## La4YTe7 in Cm, No. 8
r2SCAN+rVV10 results
DOS at EF with SOC: 0.17 per eV per atom

## Mn3IrSi in P213, No. 198
r2SCAN results
DOS at EF with SOC: 0.43 per eV per atom
E_coh (SOC): 4.62 eV atom⁻¹

## TaIrSi in Pnma
r2SCAN results
DOS at EF with SOC: 0.18 per eV per atom
E_coh (SOC): 7.06 eV atom⁻¹

## Sr2Sb in I4/mmm, No. 139
r2SCAN+rVV10 results
DOS at EF with SOC: 0.27 per eV per atom